Ta5Si3 on Si(001), with segregated Pd was studied in r2SCAN, where its areal energy density of the interface equals 1.29 J/m^2.
Within r2SCAN, TaSc2BiO8 (Cmmm) is found to have an electron polaron coupling constant α of 1.58, a polaron binding energy E_pol (electron) of 112 meV, an electron polaron effective mass of 0.59 m₀, a dimensionless Fröhlich hole–phonon coupling constant of 3.05, a binding energy of the hole polaron of 225 meV and a m* (hole polaron) of 3.6 m₀.
Within r2SCAN, GeSi35C36 (P3m1) is found to have an E_form of -0.26 eV per atom.
Within PET-OMat-S (machine-learned potential), CrNb11 (Cmmm) is found to have a bulk modulus B of 173 GPa.
Within r²SCAN+rVV10 with HSE06 band edges, S_O in paralaurionite (lead hydroxide chloride) (defect formation energy minimized over growth conditions) is found to have a defect formation energy of the +2 charge state for EF at the valence band edge of 0.55 eV, a defect formation energy of the +1 charge state for EF at the valence band edge of 0.93 eV, a defect formation energy of the 0 charge state for EF at the valence band edge of 1.81 eV, a defect formation energy of the -1 charge state for EF at the valence band edge of 5.81 eV and a defect formation energy of the -2 charge state for EF at the valence band edge of 8.58 eV.
Within r2SCAN, Sn-119 Moessbauer spectrometry of SnPd6Hf (P4/mmm) is found to have a Sn isomer shift relative to CaSnO3 or SnO2 of 1.73 mm/s, a quadrupolar splitting for Sn of -0.11 mm/s, an EFG Vzz (Sn) of 1.28 ×10²¹ V/m² and an EFG asymmetry (Sn) of 0.00.
Within r2SCAN, ordered BaZn2Sn0.5Si1.5 (P-4m2) is found to have an ε1 at 633 nm of 10 and an Im(ε) at 633 nm of 19.
Within r²SCAN+rVV10 with HSE06 band edges, a cubic K2PtCl6(111)/cubic Tl2PtCl6(111) junction is found to have a valence-band offset (K2PtCl6 minus Tl2PtCl6) of -0.333 eV and a conduction-band offset (K2PtCl6 minus Tl2PtCl6) of 0.0312 eV.
OsCrLi4O6 (C2) was studied in r²SCAN+U, where its V/N equals 8.8 Å³ per atom.
Within HSE06, Sb on Nb's site in amorphous Nb2O5 (remark: this method failed its lab check; a learned potential made the glass) is found to have a σ[ε(0/-1)] over sites, level referenced to the VBM of 0.22 eV, a σ[ε(-1/-2)] over sites, level referenced to the VBM of 0.43 eV and a σ[ε(0/-2)] over sites, level referenced to the VBM of 0.28 eV.
rhombohedral antimony tritelluride (R-3m) was studied in r²SCAN + SOC, where its spin splitting of the valence band equals 0.00 meV, its spin-splitting parameter α of the valence band equals 0.00 eV Å, its spin-splitting energy ΔE (CB) equals 0.00 meV and its spin-splitting parameter α of the conduction band equals 0.00 eV Å.
Co3IrSe8 (C2/m) was studied in r²SCAN+rVV10, where its magnetization M equals 0.00 μB per atom.
Within r²SCAN shifted to the HSE06 gap, sodium ferrate(IV) (Na4FeO4) (P-1) is found to have a calculated blueshift of the absorption onset from the bandgap of 0.02 eV, a linear absorption coefficient (direct transitions, 589 nm) of 0.00 per μm and a limiting efficiency of a 0.5-micrometre-thick solar cell based on the direct absorption spectrum of 11.3 %.
SnZr3 (Cmcm) was studied in PBEsol, where its E_form equals -0.43 eV per atom.
Within r2SCAN, Nd2O2(O2) (C2/m) is found to have a shear modulus of 60 GPa and an elastic modulus (E) of 157 GPa.
Within r²SCAN+rVV10, CuKBr2 (Cmcm) is found to have an energy offset between the first and second valence bands of 0.03 eV.
The (10-10) surface of Y7Rh3 (P63mc) was studied in r2SCAN, where its electron work function equals 2.89 eV.
Sr2CaZnN (P4/mmm) was studied in r²SCAN+rVV10, where its EFG Vzz (N) equals -0.14 ×10²¹ V/m², its EFG asymmetry (N) equals 0.00, its abs(CQ) for N equals 0.070 MHz and its highest zero-field quadrupole resonance frequency of the N nuclei equals 0.053 MHz.
the CO2TeF6(12-1) surface (P2/m) was studied in r²SCAN+rVV10, where its E_surf equals 0.12 J/m^2.
TiRb2TeS2 (Cmcm) was studied in r²SCAN+rVV10, where its E_form equals -1.49 eV per atom.
CaScZnGa (F-43m) was studied in r2SCAN, where its interband contribution to ε2 at 3 eV equals 14 and its interband contribution to ε2 at 5 eV equals 7.8.
La2NbRh4As3 (P-4m2) was studied in r2SCAN, where its interband contribution to ε2 at 0.5 eV equals 39, its interband contribution to ε2 at 0.75 eV equals 29, its interband contribution to ε2 at 1 eV equals 19, its interband contribution to ε2 at 1.25 eV equals 20, its interband contribution to ε2 at 1.5 eV equals 16 and its interband contribution to ε2 at 2 eV equals 17.
Within r²SCAN+U, the 1T-NiLi2O2(0001) surface is found to have an E_surf of 0.51 J/m^2.
Within r2SCAN, Os6Y2Sr2NaSi6 (I4/mmm) is found to have an E_form of -0.55 eV per atom.
Within PBEsol, In3KBr4 (Cmmm) is found to have a calculated minimum direct energy gap of 1.114 eV.
Within HSE06 + SOC, MgCaBaTe3 (Cmcm) is found to have a thermoelectric power of the undoped crystal at 900 K of -398 μV/K.
Within r²SCAN + SOC, hole carriers in rock-salt strontium monoselenide is found to have a thermoelectric power at 900 K and a carrier density of 1e+18 cm⁻³ of 665 μV/K, a thermoelectric power at 900 K and a carrier density of 1e+19 cm⁻³ of 468 μV/K, a thermoelectric power at 900 K and a carrier density of 1e+20 cm⁻³ of 276 μV/K and a thermoelectric power at 900 K and a carrier density of 1e+21 cm⁻³ of 126 μV/K.
A random alloy of Ga1.875Sc0.125O3 (C2/m) was studied in r2SCAN, where its V/N equals 10.6 Å³ per atom.
N-type carriers in ZrAsO4 (Cm) was studied in r²SCAN + SOC, where its thermoelectric power at 600 K and a carrier density of 1e+18 cm⁻³ equals -705 μV/K, its thermoelectric power at 600 K and a carrier density of 1e+19 cm⁻³ equals -507 μV/K, its thermoelectric power at 600 K and a carrier density of 1e+20 cm⁻³ equals -311 μV/K and its thermoelectric power at 600 K and a carrier density of 1e+21 cm⁻³ equals -129 μV/K.
Within PBEsol, MgSiN2 (Cm) is found to have an E_form of -1.14 eV per atom.
Within r2SCAN, Zr6Zn23B (Fm-3m) (remark: metallic, and in good metals electrons carry most of the heat) is found to have a bulk modulus divided by modulus of rigidity of 1.81, a longitudinal elastic wave velocity (vl) of 5.16 km s⁻¹, a transverse wave speed cT of 2.91 km s⁻¹, an average sound velocity of 3.24 km s⁻¹, a characteristic Debye temperature Θ of 390 K and a κph,min of 1.0 W/(m·K).
Within r²SCAN+rVV10 with HSE06 band edges, a rhombohedral GaBO3(10-11)/tetragonal ZnF2(100) junction is found to have a valence-band offset (GaBO3 minus ZnF2) of 0.59 eV and a conduction-band offset (GaBO3 minus ZnF2) of 0.75 eV.